Simulation summary

DFT (r2SCAN) gives tetragonal perovskite O₃SnTi (space group P4mm) a vibrational entropy at 50 K of 12.0 J/(mol K), a vibrational entropy at 100 K of 36.0 J/(mol K), a vibrational entropy at 200 K of 82.0 J/(mol K), a vibrational entropy at 298 K of 119.0 J/(mol K), a vibrational entropy at 600 K of 195.5 J/(mol K) and a vibrational entropy at 1000 K of 256.5 J/(mol K).
DFT (r2SCAN) predicts that In₉Ru₄Y₁₁ (space group Cmmm) has an energy above the ground-state hull of 7 meV/atom, an E_coh of 4.41 eV atom⁻¹, a total density of states (TDOS) at EF of 0.47 per eV per atom, a γ_band of 26.4 mJ/(mol K²) and a density ρ of 6.93 g/cm3.
PET-MAD, harmonic, at constant volume, on a structure that the potential relaxed and DFT didn't gives Mo₃N₅SiSn (space group P1̄) a harmonic phonon heat capacity at 298 K calculated with a machine-learned potential of 178 J/(mol K).
r2SCAN, harmonic predicts that Mg2TaAlB8 (space group P6/mmm) has an upper-to-lower edge frequency ratio of the lowest phonon band gap (r2SCAN, 1 if no gap) of 1, a zero-point vibrational energy (ZPVE) from the r2SCAN meta-GGA of 94.8 meV/atom and a phonon entropy at 298 K calculated with r2SCAN of 142 J/(mol K).
DFT (r2SCAN) predicts that As₃GeHf₆P₂ (space group C2/m) has an energy above the ground-state hull of 80 meV/atom, an E_coh of 5.92 eV atom⁻¹, a total density of states (TDOS) at EF of 0.35 per eV per atom, a γ_band of 10.0 mJ/(mol K²), a density ρ of 10.37 g/cm3 and an E_form (SOC) of -1.127 eV atom⁻¹.
PBEsol+DMFT gives Co₃Ni(100) (space group Pmmn) (thickness t = 6.0 Å) an electronic heat capacity coefficient of 74.52 mJ/(mol K²).
r2SCAN, harmonic, at constant volume predicts that Al₂As₄MgSi (space group I4̄2m) has a harmonic heat capacity at 298 K by r2SCAN of 176.0 J/(mol K).
DFT (r2SCAN) gives Gd₄MgRh (space group F4̄3m) an energy above the ground-state hull of 0.0 meV/atom, an E_coh of 4.24 eV atom⁻¹, a total density of states (TDOS) at EF of 0.65 per eV per atom, a γ_band of 9.12 mJ/(mol K²) and a density ρ of 7.55 g/cm3.
DFT (r2SCAN) gives Al₂MnZr (space group Cmcm) an energy above the ground-state hull of 70 meV/atom, an E_coh of 4.44 eV atom⁻¹, a total density of states (TDOS) at EF of 0.28 per eV per atom, a γ_band of 2.64 mJ/(mol K²) and a density ρ of 4.89 g/cm3.
r2SCAN+rVV10, harmonic predicts that SbSe₂ (space group C2/m) has an upper-to-lower edge frequency ratio of the lowest phonon band gap (r2SCAN, 1 if no gap) of 1.11, a zero-point vibrational energy (ZPVE) from the r2SCAN meta-GGA of 22.7 meV/atom and a phonon entropy at 298 K calculated with r2SCAN of 127.2 J/(mol K).
r2SCAN, harmonic, at constant volume gives C₆Cu₃Ge₂Li₄ (space group P321) a harmonic heat capacity at 298 K by r2SCAN of 256 J/(mol K).
r2SCAN+rVV10 predicts that Rb5GaAs2 (space group R-3m) has an energy above the ground-state hull of 133 meV/atom, an E_coh of 2.02 eV atom⁻¹, a total density of states (TDOS) at EF of 0.34 per eV per atom, a γ_band of 6.40 mJ/(mol K²) and a density ρ of 2.35 g/cm3.
PBEsol+DMFT predicts that CoGa₂Ir(110) (space group P4/mmm) (thickness t = 8.3 Å) has an electronic heat capacity coefficient of 10.080 mJ/(mol K²).
DFT (r2SCAN) gives O₆PdTeTi (space group P3̄1c) a vibrational entropy at 50 K of 9.0 J/(mol K), a vibrational entropy at 100 K of 37.8 J/(mol K), a vibrational entropy at 200 K of 101.7 J/(mol K), a vibrational entropy at 298 K of 160.2 J/(mol K), a vibrational entropy at 600 K of 292.5 J/(mol K) and a vibrational entropy at 1000 K of 401.4 J/(mol K).
DFT (r2SCAN) gives HPbPu₃ (space group Pm3̄m) an energy above the ground-state hull of 0.0 meV/atom, an E_coh of 3.52 eV atom⁻¹, a total density of states (TDOS) at EF of 2.42 per eV per atom, a γ_band of 28.50 mJ/(mol K²), a density ρ of 13.44 g/cm3 and an E_form (SOC) of -0.498 eV atom⁻¹.
In experiments on Ca3N2 (Ia-3), the heat capacity is 113 J/(mol K) (single crystal, 298 K). DFT (r2SCAN) gives anti-bixbyite Ca₃N₂ a Cv(50 K) of 13.0 J/(mol K), a Cv(100 K) of 47.0 J/(mol K), a Cv(200 K) of 90.5 J/(mol K), a Cv(298 K) of 106.5 J/(mol K), a Cv(600 K) of 120.0 J/(mol K) and a Cv(1000 K) of 123.0 J/(mol K).
PET-MAD, harmonic, at constant volume, on a structure that the potential relaxed and DFT didn't gives GeS₃ (space group C2) a harmonic phonon heat capacity at 298 K calculated with a machine-learned potential of 88.0 J/(mol K).
DFT (r2SCAN) gives Zr3Ir2Sn3 (space group P-62m) an energy above the ground-state hull of 94 meV/atom, an E_coh of 5.82 eV atom⁻¹, a total density of states (TDOS) at EF of 0.58 per eV per atom, a γ_band of 11.04 mJ/(mol K²), a density ρ of 10.4 g/cm3 and an E_form (SOC) of -0.672 eV atom⁻¹.
PBEsol+DMFT predicts that NbSnTa(100) (space group I4mm) (thickness t = 3.5 Å) has an electronic heat capacity coefficient of 6.144 mJ/(mol K²).
DFT (r2SCAN) predicts that MgRh₂Sb (space group I4/mmm) has an energy above the ground-state hull of 45 meV/atom, an E_coh of 4.35 eV atom⁻¹, a total density of states (TDOS) at EF of 0.34 per eV per atom, a γ_band of 3.16 mJ/(mol K²), a density ρ of 9.34 g/cm3 and an E_form (SOC) of -0.556 eV atom⁻¹.
PBEsol+DMFT gives Co₂GdGe₂ (space group I4/mmm) (in the NpCo₂Ge₂ lattice) an electronic heat capacity coefficient of 8.925 mJ/(mol K²).
PBEsol+DMFT predicts that AlNi₄Si₃Y₂ (space group P4̄m2) (under biaxial strain of +1.6% in the (001) plane) has an electronic heat capacity coefficient of 15.26 mJ/(mol K²).
PBEsol+DMFT gives γ′-Co₃Ti an electronic heat capacity coefficient of 24.808 mJ/(mol K²).
DFT (r2SCAN) gives CuGaZn (space group F4̄3m) an energy above the ground-state hull of 77 meV/atom, an E_coh of 2.77 eV atom⁻¹, a total density of states (TDOS) at EF of 0.31 per eV per atom, a γ_band of 2.19 mJ/(mol K²) and a density ρ of 7.10 g/cm3.